Calculations on Na2MgNiF6 (space group P2_1/c, No. 14) with r2SCAN+U yield a modulus of the magnesium nuclear quadrupole coupling e²Qq/h of 0.611 MHz, a highest nuclear quadrupole resonance frequency of magnesium of 0.165 MHz, an electric field gradient (EFG) V_zz at nickel nuclei of 0.09 ×10²¹ V/m², an EFG asymmetry (Ni) of 0.70, a modulus of the nickel nuclear quadrupole coupling e²Qq/h of 0.351 MHz and a highest nuclear quadrupole resonance frequency of nickel of 0.189 MHz.
Calculations on Ca4Ni3C5 (space group C2/m, No. 12) with r2SCAN+SOC (remark: The undoped crystal's own electrons and holes change the coefficient by 10 μV/K or more up to 10²¹ per cm³ at 300 K, up to 10²¹ at 600 K and up to 10²¹ at 900 K, and the second set's often at heavier doping and lower temperature too. Those values, of which some even have their sign reversed, hang on the overlap, and on giving electrons and holes the same relaxation time. r2SCAN can close a real gap. HSE06 gives these bands no gap) yield a n_i at 300 K of 9.2e+20 per cm³, a n_i at 600 K of 9.8e+20 per cm³ and a n_i at 900 K of 1.1e+21 per cm³.
With r2SCAN+rVV10, we obtain for Ir(100) (Fm-3m) deposited on ZnTe(100) (F-43m) a shortest interatomic distance across the interface of 2.53 Å and an interfacial dipole shift of -0.29 eV.
With r²SCAN, we obtain for SrCu2Al2 (space group I4/mmm) an Im ε_inter at ħω = 3 eV of 7.5 and an Im ε_inter at ħω = 5 eV of 4.5.
Calculations on neutral Pt_Bi in Pt5SiBi (space group P4/mmm, No. 123) (calculated in a cell of 28 atoms) with HSE06 (remark: doubtful: the average over energy may be far from the value at the Fermi level itself, and can even change the other way) yield a density of states N(E) averaged over approximately E_F ± 0.4 eV of 0.344 states/eV per atom.
With HSE06, we obtain for Hf4PN3 (space group P6_3/mmc, No. 194) a calculated band gap of 0.0 eV.
Calculations on Co2OF3 (space group C2/m, No. 12) with r2SCAN+U yield an a-axis hole effective mass of 8.8 mₑ and a hole mass along the b-axis of 9.6 mₑ.
With r2SCAN+D4, we obtain for Th2C (space group R-3m) a D_calc of 10.72 g/cc.
With r²SCAN, we obtain for AgScS2 (space group P3m1) a Debye temperature Θ_D from the average sound velocity of 266.9 K.
With r²SCAN, we obtain for Mg2Sn3O8 (space group R-3m, No. 166) a D_calc of 5.67 g/cc, a signed distance to the hull of all other phases (positive above) of 90 meV per atom and a cohesive energy of 4.89 eV atom⁻¹.
With r²SCAN, we obtain for CrIr2Ag (space group C2/m, No. 12) a formation energy per atom of -0.1 eV atom⁻¹.
Calculations on I-42d ZnGeAs2(110) on I-42d ZnSnP2(110) with HSE06 (remark: not checked against measurements) yield a valence-band offset (ZnGeAs2 minus ZnSnP2) of 0.40 eV and a conduction-band offset (ZnGeAs2 minus ZnSnP2) of -0.27 eV.